{"formula": "In2GaNSb2", "sg": "P3m1", "xc": "sX-LDA", "theoretical E_gap [eV]": 0.00}
{"formula": "RaAgSF", "sg": "P4/nmm, #129", "case": "-1.5% strain applied along the [001] axis", "xc": "mBJ", "theoretical E_gap [eV]": 2.48}
{"formula": "MgCd2Zn2O5", "sg": "P1, #1", "case": "-1% (001) biaxial strain", "xc": "vdW-DF", "theoretical E_gap [eV]": 0.75}
{"formula": "Cs2HgClBr3", "sg": "Immm, #71", "case": "(100)-oriented surface, 13.6 Å thin film", "xc": "HSE06 hybrid DFT", "theoretical E_gap [eV]": 2.09}
{"formula": "PbCuO2", "sg": "Cmmm, #65", "case": "with the lattice vectors of CaCuO2", "xc": "PBEsol+DMFT", "theoretical E_gap [eV]": 0.00}
{"formula": "Y(TeO3)F", "sg": "P21/m, #11", "xc": "HSE06 hybrid DFT", "theoretical E_gap [eV]": 4.54}
{"formula": "Cd5ZnSe3STe2", "sg": "Cm, #8", "xc": "HSE06 hybrid DFT", "theoretical E_gap [eV]": 1.30}
{"formula": "Cs2AcNpSe4", "sg": "P2/m, #10", "xc": "HSE06 hybrid DFT", "theoretical E_gap [eV]": 1.86}
{"formula": "TlBrF", "sg": "Pm, #6", "xc": "HSE06 hybrid DFT", "theoretical E_gap [eV]": 2.51}
{"formula": "VW2O6", "sg": "P42/mnm, #136", "xc": "r²SCAN+U", "theoretical E_gap [eV]": 0.00}
{"formula": "RaMg2S2O", "sg": "Immm, #71", "xc": "HSE06 hybrid DFT", "theoretical E_gap [eV]": 3.18}
{"formula": "BaSn0.7Zr0.3(PO4)2", "sg": "C2/m, #12", "case": "random substitutional alloy", "xc": "HSE06 hybrid DFT", "theoretical E_gap [eV]": 6.07}
{"formula": "CaHPO4·2H2O", "sg": "Cc", "xc": "HSE06 hybrid DFT", "theoretical E_gap [eV]": 7.41}
{"formula": "Fr2Pd3Te4", "sg": "Fmmm, #69", "case": "(110)-oriented surface, 11.9 Å thin film", "xc": "HSE06 hybrid DFT", "theoretical E_gap [eV]": 0.39}
{"formula": "Sr2K2NiO2Se2", "sg": "I4/mmm, #139", "xc": "HISS", "remark": "doubtful", "theoretical E_gap [eV]": 1.91}
{"formula": "Nd2Ti2O7", "sg": "P21, #4", "xc": "B3LYP", "remark": "4f levels left out", "theoretical E_gap [eV]": 4.97}
{"formula": "Fr5Rb3H8", "sg": "R-3m, #166", "xc": "HSE06 hybrid DFT", "theoretical E_gap [eV]": 2.85}
{"formula": "MgAs2O6", "sg": "P-31m", "xc": "PBEsol+D3", "theoretical E_gap [eV]": 2.59}
{"formula": "Li2CrO4", "sg": "Pmn21", "xc": "HSE06 hybrid DFT", "theoretical E_gap [eV]": 4.51}
{"formula": "BaLa2O2", "sg": "I4/mmm, #139", "xc": "HSE06 hybrid DFT", "theoretical E_gap [eV]": 0.00}
{"formula": "Ba2SiS4", "sg": "P21/m", "xc": "HSE06 hybrid DFT", "theoretical E_gap [eV]": 4.12}
{"formula": "neighborite (NaMgF3)", "xc": "r²SCANh", "theoretical E_gap [eV]": 9.17}
{"formula": "La2FeSn", "sg": "Pnma", "xc": "HSE12s", "theoretical E_gap [eV]": 0.00}
{"formula": "Cs2Mo3O(PO4)(P2O7)2", "sg": "P21/m, #11", "xc": "r²SCAN+U", "theoretical E_gap [eV]": 0.81}